First-principles data

1. Mn<sub>2</sub>Cu<sub>3</sub>Ge (P6<sub>3</sub>/mmc): DFT (r2SCAN) Mn 3d PDOS per atom integrated over occupied states 5.5, Mn 3d-band center vs. E<sub>F</sub> (occupied states) -3.47 eV, Cu 3d PDOS per atom integrated over occupied states 9.7, Cu 3d-band center vs. E<sub>F</sub> (occupied states) -3.54 eV, Ge 4s PDOS per atom integrated over occupied states 1.6, Ge 4s-band center vs. E<sub>F</sub> (occupied states) -9.50 eV